crystal & symmetry & system & measured & theory & remark & mean electron effective mass [electron masses] \\
\hline
Sn$_3$(AsO$_4$)F$_3$ & #146 & - & - & r2SCAN & - & 1.40 \\
C12H10Cl2HgN4 & P-1 & - & - & r2SCAN+rVV10 & - & 5.40 \\
La2Si4CN6 & Pnma & - & - & r2SCAN & - & 1.40 \\
Sr$_2$SnBr$_8$ & #12 & - & - & PBEsol & doubtful & 0.69 \\
ZnTe & - & +2.25% shear strain between [110] and [001] & unstrained ZnTe (cubic, F-43m): electron mass = 0.122 m_e & HSE06 & - & 0.11 \\
C$_{13}$H$_8$N$_4$S$_4$ & #15 & - & - & r2SCAN+rVV10 & - & 2.40 \\
CsBaMnS4 & P21/m & - & - & r2SCAN+rVV10 & - & 1.40 \\
Tl4ICl3 & Cmmm & - & - & r2SCAN+rVV10 & - & 0.37 \\
Ba2LaRuO6 & #148 & - & - & r2SCAN & - & 1.10 \\
Pb$_4$Zn$_2$Se$_5$Te & #156 & - & - & r2SCAN & - & 0.61 \\
TlTiSbO$_6$ & #149 & - & - & r2SCAN & - & 0.32 \\
CsRuInH6 & P312 & - & - & r2SCAN & - & 1.30 \\
LaICl$_2$ & #11 & - & - & r2SCAN+rVV10 & - & 32.00 \\
CsBe2SbBr8 & R-3 & - & - & r2SCAN+rVV10 & - & 3.30 \\
C$_7$H$_8$O$_2$Te & #2 & at 2 GPa & - & r2SCAN+D3(BJ)-ATM & doubtful: the cell isn't fully relaxed & 1.77 \\
FeBr$_3$ & #148 & - & - & r2SCAN+U+rVV10 & - & 5.80 \\